1. Ba5MgSc2Mo2O15 [R-3m]: HSE06 E_f -2.9 eV atom⁻¹
2. Rb2AsPS4 [P1]: HSE06 E_f -0.7 eV atom⁻¹